Within r2SCAN+rVV10, CuF3 [R-3, no. 148] (remark: the magnetic order is undecided) is found to have a largest atomic magnetic moment of 1.20 μB, a volume magnetization μ0M of 0.49 T and an energy of the lowest non-ferromagnetic order relative to the ferromagnetic state of -0.1 meV per magnetic atom.
Y5Sn2Bi2 [Cmce] was studied in r2SCAN+rVV10 (remark: the magnetic order is undecided), where its largest atomic magnetic moment equals 0.10 μB, its volume magnetization μ0M equals 0.05 T, its spin polarization ratio at the Fermi energy (absolute value) equals 60 % and its energy of the lowest non-ferromagnetic order relative to the ferromagnetic state equals 3 meV per magnetic atom.